{"formula": "TaPd2", "sg": "Immm", "case": "-0.75% biaxial strain in the (100) plane", "xc": "r²SCAN+rVV10", "DOS within ~0.2 eV of EF [states/eV per atom]": 0.546, "mean Fermi speed [10⁵ m/s]": 5.359, "strain energy [meV per atom]": 1.929, "mean in-plane stress σ∥ (positive = tensile) [GPa]": -2.420}
{"formula": "Rh1 Sb1 Y2", "sg": "Amm2", "xc": "r2SCAN meta-GGA", "average Bader charge of Y [e]": 1.64, "average Bader charge of Rh [e]": -1.74, "average Bader charge of Sb [e]": -1.54}
{"formula": "B2 Co3 Ho1", "sg": "P6/mmm", "xc": "DFT (PBEsol)", "ρ [g cm⁻³]": 9.64, "N(EF) [per eV per atom]": 0.49}
{"formula": "C1 Cl6 In4 O1", "sg": "R3m", "xc": "DD-PBE0", "calculated direct gap Eg,dir [eV]": 3.538}
{"formula": "Ca1 Hf1 N11 O1 Y10", "sg": "P4/mmm", "xc": "r²SCAN+rVV10", "volume [A^3/atom]": 14.2}
{"formula": "F9 K3 Ni1 Zn2", "sg": "P-3m1", "xc": "r²SCAN+U", "Weiss temperature [K]": -11}
{"formula": "Fe2 La1 O6 Sr1", "sg": "P21/m", "xc": "r²SCAN+U", "per-atom electron population of the occupied La(5d) states": 1.1, "band center ε_5d − EF of occupied La states [eV]": -3.52, "per-atom electron population of the occupied La(4f) states": 0.2, "band center ε_4f − EF of occupied La states [eV]": -2.63, "per-atom electron population of the occupied Fe(3d) states": 5.6, "band center ε_3d − EF of occupied Fe states [eV]": -6.41}
{"formula": "barium cyanate (BaC2O2N2)", "sg": "R-3c", "case": "n-type carriers", "xc": "r²SCAN + SOC", "thermoelectric power at 900 K and a carrier density of 1e+18 cm⁻³ [μV/K]": -783, "thermoelectric power at 900 K and a carrier density of 1e+19 cm⁻³ [μV/K]": -584, "thermoelectric power at 900 K and a carrier density of 1e+20 cm⁻³ [μV/K]": -386, "thermoelectric power at 900 K and a carrier density of 1e+21 cm⁻³ [μV/K]": -192}